crystal & symmetry & case & functional & remark & result \\
\hline
tetragonal SrPtAl$_{6}$ & P4/mmm, No. 123 & - & r2SCAN & - & total DOS at the Fermi energy calculated with SOC 0.27 per eV per atom \\
rhombohedral ScInGaAlO$_{6}$ & R3, No. 146 & - & WC & - & calculated minimum vertical band gap 2.707 eV \\
orthorhombic ScZr$_{2}$Sn & Cmcm, No. 63 & 119Sn Mössbauer spectrum & r2SCAN & - & tin isomer shift referenced to SnO$_{2}$ or CaSnO$_{3}$ 1.72 mm/s; electric quadrupole splitting at the tin nucleus 0.37 mm/s; tin electric field gradient (V$_{zz}$) -4.47 ×10²¹ V/m²; η of the EFG at Sn 0.17 \\
MnRhPtAl & F-43m & - & PBEsol & without LO-TO splitting & ω$_{max}$(Γ) 288 cm^-1 \\
B2 IrAl & Pm-3m & +2.25% biaxial strain in the (110) plane, other dimensions held & MACE-MPA-0 (machine-learned potential) & - & lowest optical phonon frequency at Γ (imaginary shown as negative) 200.8 cm^-1 \\
tetragonal TiGa$_{2}$ & I4$_{1}$/amd, No. 141 & - & HSEsol & - & calculated energy gap 0.00 eV \\
monolayer PbFI stacked on monolayer GeH & - & - & r2SCAN+rVV10 with HSE06 band edges & - & E$_{c}$(PbFI) - E$_{c}$(GeH) -1.028 eV \\
triclinic KTc$_{2}$Cl$_{11}$ & P$\bar{1}$, No. 2 & - & r2SCAN+rVV10 & - & occupation n_3p per K atom 6.0; occupied K 3p band centre relative to E$_{F}$ -12.03 eV; occupation n_4d per Tc atom 5.1; occupied Tc 4d band centre relative to E$_{F}$ -3.57 eV; occupation n_3p per Cl atom 5.3; occupied Cl 3p band centre relative to E$_{F}$ -2.46 eV \\
orthorhombic BaLaCuCmO$_{5}$ & Cmmm, No. 65 & - & r2SCAN & - & hull distance 5 meV per atom; atomization energy per atom 5.93 eV/atom; crystallographic density D$_{x}$ 8.32 g cm⁻³; total moment μ$_{tot}$ 0.00 μB per formula unit \\
film of Ta(100) (Im$\bar{3}$m) on SrCO$_{3}$(101) (Pnma) & - & - & r2SCAN+rVV10 with HSE06 band edges & this method failed a lab check: a barrier's change between two metals on one substrate & electron barrier height 1.54 eV; hole barrier height 4.86 eV \\
tetragonal LaIrPdSi$_{2}$ & I$\bar{4}$m2, No. 119 & - & r2SCAN & - & ε″ (interband, 3 eV) 8.3; ε″ (interband, 5 eV) 8.4 \\
ZnSe–ZnS$_{0.625}$Te$_{0.375}$ heterointerface on ZnSe(001) & - & - & HSE06+SOC & - & E$_{c}$(ZnS$_{0.625}$Te$_{0.375}$) - E$_{c}$(ZnSe) 0.138 eV; E$_{v}$(ZnSe) - E$_{v}$(ZnS$_{0.625}$Te$_{0.375}$) -0.431 eV; calculated energy gap of ZnSe 2.32 eV; calculated energy gap of ZnS$_{0.625}$Te$_{0.375}$ 2.03 eV \\